Computed values

C11H12Cl3N2O2PS (space group P-1) by r2SCAN+rVV10 → distance between the nearest hydrogen and nitrogen atoms 1.03 Å, distance between the nearest carbon and hydrogen atoms 1.08 Å, distance between the nearest carbon and nitrogen atoms 1.31 Å, C–C nearest-neighbor distance 1.35 Å, distance between the nearest hydrogen and phosphorus atoms 1.42 Å, distance between the nearest phosphorus and oxygen atoms 1.50 Å